According to r2SCAN+U+rVV10, Br4Cl2K2W [C2/m] has an average Bader charge of K of 0.88 e, an average Bader charge of W of 1.94 e, an average Bader charge of Br of -0.60 e and an average Bader charge of Cl of -0.64 e. At the r2SCAN+U level, Ba2V3F12 [P-1] shows a depth of the other spin channel's band edge below the valence band maximum of 4.61 eV and a conduction band edge splitting ΔE_c between spin channels of 1.54 eV. According to HSE, the magnesium silver zirconium selenide MgAg2ZrSe4 [I-4] (+3.6% biaxial strain in the (001) plane) has a strain along the (001) plane normal of -5.497 %. According to r2SCAN+rVV10, amorphous Ge25Se46S29 (remark: a learned potential made the glass) has a harmonic vibrational heat capacity per unit mass at 100 K of 0.236 J/g·K, a harmonic vibrational heat capacity per unit mass at 150 K of 0.294 J/g·K, a harmonic vibrational heat capacity per unit mass at 200 K of 0.327 J/g·K, a harmonic vibrational heat capacity per unit mass at 250 K of 0.347 J/g·K, a harmonic vibrational heat capacity per unit mass at room temperature of 0.359 J/g·K and a harmonic vibrational heat capacity per unit mass at 400 K of 0.372 J/g·K.